Simulation summary

Calculations on PdPt₂Al₂ [P4/mbm] with r²SCAN yield an intensity reflection coefficient at 450 nm of 48 %, an intensity reflection coefficient at 550 nm of 48 %, an intensity reflection coefficient at 633 nm of 59 % and an intensity reflection coefficient at 650 nm of 60 %. With r²SCAN, we obtain for Sr2SnGe [Amm2] an intensity reflection coefficient at 450 nm of 43 %, an intensity reflection coefficient at 550 nm of 45 %, an intensity reflection coefficient at 633 nm of 41 % and an intensity reflection coefficient at 650 nm of 40 %. With r²SCAN, we obtain for LaNiBC [P4/nmm] an intensity reflection coefficient at 450 nm of 42 %, an intensity reflection coefficient at 550 nm of 43 %, an intensity reflection coefficient at 633 nm of 45 % and an intensity reflection coefficient at 650 nm of 45 %. Calculations on Ca₂Cu₂Ag [P4/mbm] with r²SCAN yield an intensity reflection coefficient at 450 nm of 55 %, an intensity reflection coefficient at 550 nm of 71 %, an intensity reflection coefficient at 633 nm of 70 % and an intensity reflection coefficient at 650 nm of 72 %. Calculations on Sc₅ZrN₄ [C2/m] with r²SCAN yield an intensity reflection coefficient at 450 nm of 27 %, an intensity reflection coefficient at 550 nm of 45 %, an intensity reflection coefficient at 633 nm of 50 % and an intensity reflection coefficient at 650 nm of 51 %. With r²SCAN, we obtain for TiGe [Pnma] an intensity reflection coefficient at 450 nm of 41 %, an intensity reflection coefficient at 550 nm of 47 %, an intensity reflection coefficient at 633 nm of 52 % and an intensity reflection coefficient at 650 nm of 53 %. Calculations on Ba2ZnGa7 [P-4m2] with r²SCAN yield an intensity reflection coefficient at 450 nm of 60 %, an intensity reflection coefficient at 550 nm of 58 %, an intensity reflection coefficient at 633 nm of 58 % and an intensity reflection coefficient at 650 nm of 57 %. Calculations on Ag₅Al₃ [P1̄] with r²SCAN yield an intensity reflection coefficient at 450 nm of 71 %, an intensity reflection coefficient at 550 nm of 72 %, an intensity reflection coefficient at 633 nm of 73 % and an intensity reflection coefficient at 650 nm of 72 %. Calculations on Zr₂Pd₂AgAuIn₂ [P4̄m2] with r²SCAN yield an intensity reflection coefficient at 450 nm of 39 %, an intensity reflection coefficient at 550 nm of 40 %, an intensity reflection coefficient at 633 nm of 44 % and an intensity reflection coefficient at 650 nm of 46 %. Calculations on Rh₃Zn₂Si [Cmmm] with r²SCAN yield an intensity reflection coefficient at 450 nm of 49 %, an intensity reflection coefficient at 550 nm of 50 %, an intensity reflection coefficient at 633 nm of 50 % and an intensity reflection coefficient at 650 nm of 50 %. Calculations on CaCuSi [P6̄m2] with r²SCAN yield an intensity reflection coefficient at 450 nm of 60 %, an intensity reflection coefficient at 550 nm of 67 %, an intensity reflection coefficient at 633 nm of 58 % and an intensity reflection coefficient at 650 nm of 55 %. Calculations on BaInSn₄ [Immm] with r²SCAN yield an intensity reflection coefficient at 450 nm of 68 %, an intensity reflection coefficient at 550 nm of 68 %, an intensity reflection coefficient at 633 nm of 69 % and an intensity reflection coefficient at 650 nm of 69 %. Calculations on LaRhPt [Imma] with r²SCAN yield an intensity reflection coefficient at 450 nm of 51 %, an intensity reflection coefficient at 550 nm of 56 %, an intensity reflection coefficient at 633 nm of 63 % and an intensity reflection coefficient at 650 nm of 65 %. Calculations on Sc₅MgGa₄ [P4/mmm] with r²SCAN yield an intensity reflection coefficient at 450 nm of 56 %, an intensity reflection coefficient at 550 nm of 59 %, an intensity reflection coefficient at 633 nm of 59 % and an intensity reflection coefficient at 650 nm of 60 %. Calculations on LaPdSnGe [Cmcm] with r²SCAN yield an intensity reflection coefficient at 450 nm of 47 %, an intensity reflection coefficient at 550 nm of 49 %, an intensity reflection coefficient at 633 nm of 47 % and an intensity reflection coefficient at 650 nm of 48 %. Calculations on La₂Ni₄InGe₃ [P4̄m2] with r²SCAN yield an intensity reflection coefficient at 450 nm of 39 %, an intensity reflection coefficient at 550 nm of 47 %, an intensity reflection coefficient at 633 nm of 50 % and an intensity reflection coefficient at 650 nm of 51 %. With r²SCAN, we obtain for La₂MgIr₄Ga₃ [P4̄m2] an intensity reflection coefficient at 450 nm of 57 %, an intensity reflection coefficient at 550 nm of 51 %, an intensity reflection coefficient at 633 nm of 52 % and an intensity reflection coefficient at 650 nm of 52 %. With r²SCAN, we obtain for Sr₂AuSn₃ [Fmmm] an intensity reflection coefficient at 450 nm of 45 %, an intensity reflection coefficient at 550 nm of 48 %, an intensity reflection coefficient at 633 nm of 49 % and an intensity reflection coefficient at 650 nm of 49 %. Calculations on ordered BaMg₂.₅Zn₂.₅ [Pmmm] with r²SCAN yield an intensity reflection coefficient at 450 nm of 64 %, an intensity reflection coefficient at 550 nm of 64 %, an intensity reflection coefficient at 633 nm of 67 % and an intensity reflection coefficient at 650 nm of 68 %. Calculations on Pd₄CuIn [C2/m] with r²SCAN yield an intensity reflection coefficient at 450 nm of 51 %, an intensity reflection coefficient at 550 nm of 57 %, an intensity reflection coefficient at 633 nm of 60 % and an intensity reflection coefficient at 650 nm of 61 %. Calculations on Sr2MgPt4In3 [P-4m2] with r²SCAN yield an intensity reflection coefficient at 450 nm of 45 %, an intensity reflection coefficient at 550 nm of 63 %, an intensity reflection coefficient at 633 nm of 67 % and an intensity reflection coefficient at 650 nm of 67 %. With r²SCAN, we obtain for BaCu2P2 [I4/mmm] an intensity reflection coefficient at 450 nm of 43 %, an intensity reflection coefficient at 550 nm of 44 %, an intensity reflection coefficient at 633 nm of 46 % and an intensity reflection coefficient at 650 nm of 45 %. Calculations on SmAgAs₂ [Pnma] with r²SCAN yield an intensity reflection coefficient at 450 nm of 48 %, an intensity reflection coefficient at 550 nm of 48 %, an intensity reflection coefficient at 633 nm of 47 % and an intensity reflection coefficient at 650 nm of 47 %. Calculations on Ti₂ZnB₂ [Cmmm] with r²SCAN yield an intensity reflection coefficient at 450 nm of 47 %, an intensity reflection coefficient at 550 nm of 47 %, an intensity reflection coefficient at 633 nm of 48 % and an intensity reflection coefficient at 650 nm of 49 %. Calculations on LaYRh₂B₂N₂ [P4mm] with r²SCAN yield an intensity reflection coefficient at 450 nm of 39 %, an intensity reflection coefficient at 550 nm of 40 %, an intensity reflection coefficient at 633 nm of 40 % and an intensity reflection coefficient at 650 nm of 39 %. With r²SCAN, we obtain for YScNiCu [F4̄3m] an intensity reflection coefficient at 450 nm of 41 %, an intensity reflection coefficient at 550 nm of 46 %, an intensity reflection coefficient at 633 nm of 41 % and an intensity reflection coefficient at 650 nm of 41 %. Calculations on Sc₃Mo₂Si₃ [P6₃/mcm] with r²SCAN yield an intensity reflection coefficient at 450 nm of 48 %, an intensity reflection coefficient at 550 nm of 52 %, an intensity reflection coefficient at 633 nm of 55 % and an intensity reflection coefficient at 650 nm of 56 %. With r²SCAN, we obtain for HfCo2Ga3 [P6/mmm] an intensity reflection coefficient at 450 nm of 42 %, an intensity reflection coefficient at 550 nm of 44 %, an intensity reflection coefficient at 633 nm of 51 % and an intensity reflection coefficient at 650 nm of 52 %. With r²SCAN, we obtain for SrIr₂Al₉ [P6/mmm] an intensity reflection coefficient at 450 nm of 60 %, an intensity reflection coefficient at 550 nm of 59 %, an intensity reflection coefficient at 633 nm of 53 % and an intensity reflection coefficient at 650 nm of 52 %. With r²SCAN, we obtain for NiCu3Al4 [P4/mmm] an intensity reflection coefficient at 450 nm of 67 %, an intensity reflection coefficient at 550 nm of 69 %, an intensity reflection coefficient at 633 nm of 67 % and an intensity reflection coefficient at 650 nm of 67 %. With r²SCAN, we obtain for Ti₄AlCN₂ [P6₃/mmc] an intensity reflection coefficient at 450 nm of 47 %, an intensity reflection coefficient at 550 nm of 57 %, an intensity reflection coefficient at 633 nm of 54 % and an intensity reflection coefficient at 650 nm of 54 %. Calculations on Ca₈Pd₂Sn [C2/m] with r²SCAN yield an intensity reflection coefficient at 450 nm of 45 %, an intensity reflection coefficient at 550 nm of 53 %, an intensity reflection coefficient at 633 nm of 59 % and an intensity reflection coefficient at 650 nm of 59 %.